YFe2B2 in I4/mmm, no spin by DFT-r2SCAN -> formation enthalpy -0.27 eV/atom
KBa2SnS4Cl in I4/mcm, no. 140 by r²SCAN+rVV10 -> formation enthalpy -1.82 eV/atom
Cs2PdSe2 in Immm, no. 71 by r²SCAN+rVV10 -> formation enthalpy -1.08 eV/atom
IrRhAg2 in P3m1, no. 156 by DFT-PBEsol -> formation enthalpy 0.16 eV/atom
NaVO2F2 in P21 by DFT-r2SCAN -> formation enthalpy -2.82 eV/atom
RbSn2F5 in I4/mmm, no. 139 by r²SCAN+rVV10 -> formation enthalpy -2.62 eV/atom
TlMoF6 in C2/m, no. 12 by DFT-r2SCAN -> formation enthalpy -2.59 eV/atom
Sn3Si5 in P-43m by PET-OMAD-S (machine-learned potential) -> formation enthalpy 0.13 eV/atom